First-principles data

According to r²SCAN+rVV10, amorphous Mg39Al37Hf24 oxide (remark: a learned potential made the glass) has a density of 5.091 g/cm³, a Young's modulus of 142.178 GPa, a mean coordination of the cations of 5.127, a mean bond length of 1.978 Å and a formation energy of -3.262 eV/atom.